First-principles data

| formula | symmetry | theory | result |
|---|---|---|---|
| CeNi2Sb2 | I4/mmm | r2SCAN | conventional cell volume 202.1 Å³; number of atoms in the cell 10 |
| CsCl-type LiMg | - | MACE-MPA-0 (machine-learned potential) | cell volume V 40.63 Å³; number of atoms in the cell 2 |
| B2FeW2 | P4/mbm | r2SCAN | conventional cell volume (Z = 2) 105.2 Å³ |
| L12 CoPt3 | - | vdW-DF-cx | unit cell volume (Z = 1) 56.95 Å³ |
| Ag6AlSn | P4/mmm | r2SCAN | volume of the conventional unit cell 141.8 Å³; number of formula units Z 1 |
| CeSe6Tl2U2 | C2/m | r²SCAN+rVV10 | cell volume (Z = 2) 716.5 Å³ |
| AcClO4W | P2_1/c | r2SCAN | volume of the unit cell (Z = 4) 479.1 Å³; volume per atom 17.11 Å³ |
| AgInMgNi | F-43m | MS-B86bl | unit cell volume 265.5 Å³; number of formula units Z 4 |